r2SCAN meta-GGA gives hexagonal La2Ag6Ga3 (space group P-62m, hexagonal) a permittivity at 633 nm (ε1) of -12 and a permittivity at 633 nm (ε2) of 15.

r2SCAN meta-GGA predicts that Sc4Ni2Pt (space group R-3m) has a permittivity at 633 nm (ε1) of -0.48 and a permittivity at 633 nm (ε2) of 12.

r2SCAN meta-GGA gives hexagonal ZrPdGa (space group P6_3/mmc, hexagonal) a permittivity at 633 nm (ε1) of 2.2 and a permittivity at 633 nm (ε2) of 18.

r2SCAN meta-GGA gives NbMnSi (space group P4/nmm) a permittivity at 633 nm (ε1) of 3.3 and a permittivity at 633 nm (ε2) of 23.

r2SCAN meta-GGA predicts that orthorhombic LaNi5Ge2 (space group Immm, orthorhombic) has a permittivity at 633 nm (ε1) of -5.7 and a permittivity at 633 nm (ε2) of 17.

r2SCAN meta-GGA gives hexagonal Ta6Ga5 (space group P6_3/mmc, hexagonal) a permittivity at 633 nm (ε1) of 4.0 and a permittivity at 633 nm (ε2) of 23.

r2SCAN meta-GGA gives hexagonal Ca5Ir19P12 (space group P-62m, hexagonal) a permittivity at 633 nm (ε1) of 9.9 and a permittivity at 633 nm (ε2) of 16.

r2SCAN meta-GGA gives Sr2PdPt4Ga3 (space group P-4m2) a permittivity at 633 nm (ε1) of -5.3 and a permittivity at 633 nm (ε2) of 15.

r2SCAN meta-GGA predicts that tetragonal Nb4SiSb2 (space group I4/mcm, tetragonal) has a permittivity at 633 nm (ε1) of 6.0 and a permittivity at 633 nm (ε2) of 23.

r2SCAN meta-GGA gives hexagonal PrNiP (space group P6_3/mmc, hexagonal) a permittivity at 633 nm (ε1) of 1.6 and a permittivity at 633 nm (ε2) of 11.

r2SCAN meta-GGA predicts that tetragonal Ru4Al3Si (space group P4/mmm, tetragonal) has a permittivity at 633 nm (ε1) of -0.43 and a permittivity at 633 nm (ε2) of 3.7.

r²SCAN+rVV10 predicts that orthorhombic MgIn4Bi2 (space group Cmmm, orthorhombic) has a permittivity at 633 nm (ε1) of -20 and a permittivity at 633 nm (ε2) of 19.